DFT results

[RPBE] tetragonal KY2Bi20Cu12O24Se10(001) (P4mm, tetragonal) (remark: relaxed again to a c axis 9% longer than its try's): adsorption energy of O by RPBE = 0.78 eV
[RPBE] rhombohedral Ba2Sr2NiFeMo2O12(0001) (R-3m, rhombohedral): adsorption energy of O by RPBE = 0.57 eV
[RPBE] cubic Pd3Se4(111) (Fd-3m, cubic), slab: large: adsorption energy of O by RPBE = 1.95 eV